Calculated properties

GGA-PBEsol run on Ta2NbSi6 (C222) finished: unit cell volume (18 atoms) = 258.7 Å³
LDA run on Cu1 La1 Zn2 (#216) finished: unit cell volume (16 atoms) = 288.6 Å³
rVV10 run on S5 Se1 Te2 Zr4 (#6) finished: unit cell volume = 313.0 Å³, number of formula units Z = 1
GGA-PBEsol run on BeZnSe2 (P-4m2) finished: unit cell volume (4 atoms) = 78.01 Å³
r²SCAN+rVV10 run on B2 LuIr finished: unit cell volume (Z = 1) = 36.62 Å³
LDA+U run on tetragonal lead titanium oxide (remark: doubtful: it relaxed to a cell whose proportions differ from the given one's by over 8%) finished: unit cell volume (5 atoms) = 60.03 Å³
HSE run on Si7 Sn1 (#8) finished: unit cell volume (16 atoms) = 346.6 Å³, volume per atom = 21.66 Å³
r²SCAN run on Co1 Ir2 Pt1 Si4 (#6) finished: unit cell volume = 110.5 Å³, number of atoms in the cell = 8
LAK run on rock-salt SnTe (Fm-3m) finished: unit cell volume = 278.9 Å³, number of atoms in the cell = 8, volume per atom = 34.86 Å³
r²SCAN run on Au2 Ba1 Sr2 (#11) finished: unit cell volume (10 atoms) = 362.0 Å³, volume per atom = 36.20 Å³
MS-PBEl run on Hf2 Ni1 Rh1 (#123) finished: unit cell volume = 65.46 Å³, number of formula units Z = 1, volume per atom = 16.37 Å³
PBE+D3(BJ) run on Nb2 S5 Se5 W3 (#8) finished: unit cell volume = 571.8 Å³, number of atoms in the cell = 30, volume per atom = 19.06 Å³
MACE-MPA-0 (machine-learned potential) run on HfNi4Zn2Ge (P4/mmm) (remark: doubtful: it relaxed to a cell whose proportions differ from the given one's by over 8%) finished: unit cell volume (Z = 1) = 105.0 Å³, volume per atom = 13.12 Å³
GGA-PBE run on Hf2 O8 Ti1 Zr1 (#111) finished: unit cell volume = 131.3 Å³, number of formula units Z = 1, volume per atom = 10.94 Å³
PET-OMat-S (machine-learned potential) run on As2 Ga1 In4 Sb3 (#160) finished: unit cell volume (hexagonal axes) = 980.4 Å³, number of atoms in the cell = 30, volume per atom = 32.68 Å³
GGA-PBEsol run on Al2 In3 P4 Sb1 (#44) finished: unit cell volume = 497.7 Å³, number of formula units Z = 2, volume per atom = 24.89 Å³